DFT results

[SevenNet-l3i5 (machine-learned potential)] B2AlSb3 (Imm2): cell volume = 263.2 Å³, number of atoms in the cell = 12
[r²SCAN] Ti3B2 (Cmmm): volume of the unit cell (Z = 2) = 125.7 Å³
[r2SCAN+rVV10] Zr2Ir2SiGe (Pmn2_1): volume of the conventional unit cell (12 atoms) = 195.4 Å³
[r²SCAN] Nb4N3 (R-3m): unit cell volume (hexagonal axes) = 251.8 Å³, number of formula units Z = 3
[r²SCAN] SrCO3 (C2/m): unit-cell volume = 269.3 Å³, number of formula units Z = 4
[optB88-vdW] SnReS4 (P-6m2): conventional cell volume = 124.6 Å³, number of atoms in the cell = 6, volume per atom = 20.76 Å³
[PBEsol] Mg2Pt4Zn2B (I4/mmm): volume of the conventional unit cell = 257.9 Å³, number of atoms in the cell = 18
[r²SCAN] TiNiAl4 (Amm2): unit-cell volume = 173.0 Å³, number of atoms in the cell = 12
[rev-vdW-DF2] TaCu3 (Pm-3m): volume of the conventional unit cell = 54.69 Å³, number of atoms in the cell = 4, volume per atom = 13.67 Å³
[SevenNet-0 (machine-learned potential)] KNaNb2O6 (R3): cell volume V (hexagonal axes) = 399.9 Å³, number of atoms in the cell = 30
[r²SCAN] Pt2NiGa (P4/mmm): volume of the unit cell (Z = 1) = 55.00 Å³, volume per atom = 13.75 Å³
[HSE06] La3Zn3Ge2SbO14 (P321): cell volume = 315.8 Å³, number of formula units Z = 1
[vdW-DF-cx] NaBiSe2 (R-3m): volume of the unit cell (hexagonal axes) = 325.9 Å³, number of formula units Z = 3
[MACE-MPA-0 (machine-learned potential)] Ta2W6NbMo (Amm2): unit cell volume (20 atoms) = 332.5 Å³
[r²SCAN] In5AgSeS7 (R3m): unit cell volume (hexagonal axes) = 985.2 Å³, number of atoms in the cell = 42
[PBEsol] LiBa2AgP2 (P-6m2): unit cell volume = 148.9 Å³, number of formula units Z = 1, volume per atom = 24.81 Å³
[HSE06] Ti2AlC MAX phase (P63/mmc): unit-cell volume (8 atoms) = 109.5 Å³, volume per atom = 13.69 Å³
[r²SCAN] Ag12In3Au (Im-3m): cell volume V = 579.2 Å³, number of formula units Z = 2
[PBEsol] D022 TaPd3 (I4/mmm): unit cell volume (Z = 2) = 119.4 Å³, volume per atom = 14.93 Å³
[r²SCAN] DyZnGa (P-6m2): unit cell volume = 118.4 Å³, number of formula units Z = 2, volume per atom = 19.73 Å³
[r²SCAN] BaLa2Zn2 (Cmmm): volume of the unit cell = 335.2 Å³, number of formula units Z = 2
[PBEsol] PbSiGe2 (R3m): volume of the conventional unit cell (hexagonal axes, Z = 3) = 315.9 Å³
[r2SCAN+rVV10] LiMg2InTe4 (I-4): volume of the conventional unit cell (Z = 2) = 527.2 Å³
[r2SCAN+D4] (C5H10PN)(CH2PN) (P1): volume of the unit cell (Z = 1) = 236.5 Å³
[r2SCAN+rVV10] Ir3Pt7Ge2 (P3m1): volume of the conventional unit cell (Z = 1) = 177.8 Å³
[PBE] HfZrO4 (R-3m): unit cell volume (hexagonal axes) = 198.4 Å³, number of atoms in the cell = 18
[r²SCAN] LiIBr2 (R-3m): unit-cell volume (hexagonal axes) = 378.2 Å³, number of formula units Z = 3
[r2SCAN+D3(BJ)] C14H12N2O4 (P-1): cell volume (Z = 1) = 293.1 Å³
[PBEsol] baddeleyite-type TiO2 (P2_1/c): unit cell volume = 114.1 Å³, number of atoms in the cell = 12
[r²SCAN] WRuAl (P3_112): unit cell volume = 131.0 Å³, number of formula units Z = 3, volume per atom = 14.56 Å³
[r2SCAN+D3(BJ)] WMo3S2Se6 (Cm): conventional cell volume = 477.2 Å³, number of formula units Z = 2
[r²SCAN] CoPd2O2 (P-3m1): cell volume (5 atoms) = 57.00 Å³